| Formula | Symmetry | Method | Remark | Magnetic moment per formula unit [μB] |
|---|---|---|---|---|
| CoMo₃V₄ | P4/mmm | GGA-PBEsol | another spin order may be lower | 1.02 |
| C₂MnN₂SSe | Cm | optB86b-vdW | not the ground state | 5.00 |
| O₁₈Ru₅Sr₆ | R3̄ | r²SCAN | - | 0.00 |
| Cl₅Cs₃ITl | F4̄3m | r²SCAN | - | 0.00 |
| SnTi₃ | I4/mmm | r²SCAN | - | 0.00 |
| CoDySi | P4/nmm | WC | another spin order may be lower | 4.72 |
| Ti4Au3N2 | P63/mmc | r²SCAN | - | 0.00 |
| CuFe₂Pd₉ | P4/mmm | r²SCAN | - | 9.78 |